Calculated properties

At the r²SCAN+rVV10 level, Cu2CdGeTe2S2 (Fmm2) shows a total magnetic moment per formula unit of 0.00 μB.

At the PBE+U level, CuNi2O3 (C2/m) (remark: doubtful) shows a total magnetic moment per formula unit of 0.00 μB.

According to r²SCAN, LaMn4As12 (Im-3) has a total magnetic moment per formula unit of 0.00 μB.

At the r²SCAN+rVV10 level, AgAuTeSe3 (P21/m) shows a total magnetic moment per formula unit of 0.00 μB.

At the r²SCAN level, Co6C9Te8 (P-3m1) (remark: the magnetic order is undecided) shows a total magnetic moment per formula unit of 0.03 μB.

At the r²SCAN level, LiAu2Tl (Pmma) shows a total magnetic moment per formula unit of 0.00 μB.

According to r²SCAN, LuOBr (Pmmn) has a total magnetic moment per formula unit of 0.00 μB.

At the r²SCAN level, K2BiTeO6 (Fm-3m) shows a total magnetic moment per formula unit of 0.00 μB.

At the r²SCAN level, kyanite-type Al2GeO5 shows a total magnetic moment per formula unit of 0.00 μB.

According to LDA, FeCo2Ga (Fm-3m) has a total magnetic moment per formula unit of 5.05 μB.

At the r²SCAN+rVV10 level, In(IO3)2(OH)·H2O (P-1) shows a total magnetic moment per formula unit of 0.00 μB.

According to r²SCAN, Sc(BF4)F2 (I-4) has a total magnetic moment per formula unit of 0.00 μB.

According to r²SCAN+rVV10, ZrAs2Se5 (C2) has a total magnetic moment per formula unit of 0.00 μB.

At the revPBE level, EuCdGeSe4 (Ama2) (remark: in its own antiferromagnetic order) shows a total magnetic moment per formula unit of 0.00 μB.

According to r²SCAN+U, SrSmCoO4 (I4mm) (remark: 4f moments left out) has a total magnetic moment per formula unit of 0.00 μB.

According to HSE06, Ir4Co4Si3Ge (Pm) (remark: another spin order may be lower) has a total magnetic moment per formula unit of 6.16 μB.

At the r²SCAN+rVV10 level, K2BaNb2O7 (I4/mmm) shows a total magnetic moment per formula unit of 0.00 μB.

At the r²SCAN level, Ti2Mo3S10 (Cm) (remark: the magnetic order is undecided) shows a total magnetic moment per formula unit of 1.21 μB.

According to r²SCAN, Na2Al2Sb2O7 (P-3) has a total magnetic moment per formula unit of 0.00 μB.

According to r²SCAN+rVV10, Na2SnSe3 (Cc) has a total magnetic moment per formula unit of 0.00 μB.

According to r²SCAN, Li4Ba3Cu2S6 (I4/mmm) has a total magnetic moment per formula unit of 0.00 μB.

According to r²SCANh, Mg7Be8InS16 (P1) has a total magnetic moment per formula unit of 0.00 μB.

According to GGA-PBEsol, hexagonal CsVCl3 (remark: other calculations of this phase find no net moment) has a total magnetic moment per formula unit of 2.18 μB.

According to r²SCAN+U+rVV10, RbCoFe2Br8 (P1) has a total magnetic moment per formula unit of 6.0 μB.